First-principles data

At the r2SCAN+rVV10 and r2SCAN level, CaGeTe2 (space group Pm) (remark: signs depend on the cell's orientation) shows a d11 coefficient of -13.4 pC/N, a d12 coefficient of 8.5 pC/N, a d13 coefficient of -2.5 pC/N, a d15 coefficient of 0.5 pC/N, a d24 coefficient of 46.7 pC/N and a d26 coefficient of -42.6 pC/N.

According to DFT-r2SCAN, kappa-Al2O3 (remark: signs depend on the cell's orientation) has a d15 coefficient of 4.1 pC/N, a d24 coefficient of 0.6 pC/N, a d31 coefficient of -0.3 pC/N, a d32 coefficient of -2.0 pC/N and a d33 coefficient of 3.3 pC/N.

At the r2SCAN+U and HSE06 level, Ce(CO3)F (space group P-62c) (remark: signs depend on the cell's orientation) shows a d11 coefficient of -7.2 pC/N.

According to r2SCAN+U and HSE06, FeSnSbO6 (space group P42nm) (remark: signs depend on the cell's orientation) has a d15 coefficient of -0.3 pC/N, a d31 coefficient of 0.0 pC/N and a d33 coefficient of 0.0 pC/N.

At the DFT-r2SCAN level, BaLaON (space group Pca21) (remark: signs depend on the cell's orientation) shows a d15 coefficient of 1.1 pC/N, a d24 coefficient of 2.4 pC/N, a d31 coefficient of 58.4 pC/N, a d32 coefficient of 49.2 pC/N and a d33 coefficient of -153 pC/N.

At the r2SCAN+U and HSE06 level, tetragonal NiRhNbO6 (space group P4_2nm, #102) (remark: signs depend on the cell's orientation) shows a d15 coefficient of -2.3 pC/N, a d31 coefficient of 8.1 pC/N and a d33 coefficient of -10.1 pC/N.

According to r2SCAN+U and HSE06, Sr3Co2TaO9 (space group C2) (remark: signs depend on the cell's orientation) has a d14 coefficient of -30.9 pC/N, a d16 coefficient of -49.4 pC/N, a d21 coefficient of 0.2 pC/N, a d22 coefficient of -1.0 pC/N, a d23 coefficient of 1.0 pC/N and a d25 coefficient of 4.0 pC/N.

At the r2SCAN+U and HSE06 level, triclinic NiCoV4O12 (space group P1, #1) (remark: signs depend on the cell's orientation) shows a d21 coefficient of -0.3 pC/N, a d22 coefficient of 0.0 pC/N, a d23 coefficient of -0.2 pC/N, a d24 coefficient of 0.0 pC/N, a d25 coefficient of -1.5 pC/N and a d26 coefficient of -0.2 pC/N.

According to r2SCAN+rVV10 and PBEsol+U, triclinic MnGa2TeSe3 (space group P1, #1) (remark: signs depend on the cell's orientation) has a d31 coefficient of 0.1 pC/N, a d32 coefficient of -1.1 pC/N, a d33 coefficient of 1.0 pC/N, a d34 coefficient of -0.2 pC/N, a d35 coefficient of 1.7 pC/N and a d36 coefficient of -4.3 pC/N.

According to DFT-r2SCAN, La2Ag2O2TeSe (space group P4mm) (remark: signs depend on the cell's orientation) has a d15 coefficient of 2.6 pC/N, a d31 coefficient of -0.4 pC/N and a d33 coefficient of 1.6 pC/N.

At the DFT-r2SCAN level, tetragonal Zr2RuPtBi2 (space group I-42d, #122) (remark: signs depend on the cell's orientation) shows a d14 coefficient of 10.8 pC/N and a d36 coefficient of 15.6 pC/N.

At the r2SCAN+U and HSE06 level, rhombohedral NiMnCr2O6 (space group R3, #146) (remark: signs depend on the cell's orientation) shows a d11 coefficient of 1.0 pC/N, a d14 coefficient of 0.8 pC/N, a d15 coefficient of 1.3 pC/N, a d22 coefficient of 0.3 pC/N, a d31 coefficient of 0.0 pC/N and a d33 coefficient of 0.2 pC/N.